Calculated properties

Cu₂ZrTe₃ [P2₁/m, #11] by r2SCAN+D3(BJ) → density of states within about 0.4 eV of the Fermi level 0.133 states/eV per atom
largely disordered Cd₃Pt–amorphous HfO₂ interface, interfacial oxygen 4.5 nm⁻² by DFT (r2SCAN) (remark: a learned potential made the glass) → work function of the parted electrode 5.219 eV
Sr₃CaGa₂ [Immm, #71] by DFT (r2SCAN) → plasma frequency 2.20 eV, rms Fermi velocity 3.26 ×10⁵ m/s, resistivity times mean free path 38.8 ×10⁻¹⁶ Ω m², lowest plasma frequency 0.70 eV, highest plasma frequency 2.83 eV, resistivity times mean free path along best axis 24.7 ×10⁻¹⁶ Ω m²
GdIn [Pmmm] by DFT (r2SCAN) → field gradient Vzz (Gd) 1.00 ×10²¹ V/m², field gradient's asymmetry (Gd) 0.96, quadrupole coupling size (Gd) 30.6 MHz, highest NQR line (Gd) 17.5 MHz, field gradient Vzz (In) -15.0 ×10²¹ V/m², field gradient's asymmetry (In) 0.00
Si₇Ge₅P₁₆ [P1, #1] by DFT (PBEsol) → highest zone-centre vibration of the computed cell 513.7 cm⁻¹, energy of mixing from Si3P4 and Ge3P4 in the P31c structure 1.717 meV/atom
Ba₂MgHfSe₅ [Cmc2₁, #36], (010) facet, top layer a half layer of Se, then Mg by r2SCAN+rVV10 → filled surface states above valence top 1.07 eV, tensile surface stress averaged over directions 0.7 N/m
Sc₅HfCu₆ [Cmmm, #65] by DFT (r2SCAN) → nearest neighbours (Hf–Cu) 2.74 Å, nearest neighbours (Sc–Cu) 2.76 Å
LiMg₇V₁₅PO₃₂ [P1, #1] by r2SCAN+U → formation energy -2.6 eV/atom